DFT results

[PET-MAD-S 1.6 (machine-learned potential)] Sc₂In in P6₃/mmc: unit-cell volume = 138.5 Å³, number of formula units Z = 2